r2SCAN predicts that PtNi$_3$Ge$_2$Si$_2$ [Pm, #6] has a conventional cell volume of 214.8 Å³ and a number of formula units Z of 2.
optB88-vdW predicts that Mg$_2$Al$_3$GaO$_8$ [Cm, #8] has a unit cell volume of 254.4 Å³, a number of formula units Z of 2 and a volume per atom of 9.084 Å³.
r2SCAN gives BaPdP [P2$_1$/c, #14] a volume of the unit cell (12 atoms) of 303.1 Å³ and a volume per atom of 25.26 Å³.
r2SCAN gives C15 ZrMo$_2$ a unit cell volume of 438.5 Å³, a number of atoms in the cell of 24 and a volume per atom of 18.27 Å³.
HSE06 gives LaCuGe [P$\bar{6}$m2, #187] a cell volume of 66.61 Å³ and a number of formula units Z of 1.
HSE06 gives Sc$_2$GaTiO$_6$ [R$\bar{3}$, #148] a cell volume (hexagonal axes) of 763.2 Å³ and a number of atoms in the cell of 60.
r2SCAN predicts that K$_3$V$_2$AsO$_8$ [P1, #1] has a unit-cell volume (14 atoms) of 228.1 Å³.
PBE gives Na$_3$Gd$_3$Se$_2$S$_4$ [P$\bar{3}$m1, #164] a unit cell volume (Z = 1) of 294.2 Å³.
r2SCAN+rVV10 gives Ta$_2$TiVFe$_2$ [C2/m, #12] a volume of the conventional unit cell (Z = 2) of 167.9 Å³ and a volume per atom of 13.99 Å³.
PBEsol predicts that Pb$_3$HfMn$_2$O$_9$ [P$\bar{3}$m1, #164] has a volume of the unit cell of 178.3 Å³, a number of formula units Z of 1 and a volume per atom of 11.89 Å³.
PBEsol predicts that Ti4Rh8NiPd3 [I4/mmm] has a volume of the unit cell of 437.7 Å³, a number of formula units Z of 2 and a volume per atom of 13.68 Å³.
PBE predicts that RuNiCu [I4mm, #107] has a unit cell volume of 74.71 Å³, a number of formula units Z of 2 and a volume per atom of 12.45 Å³.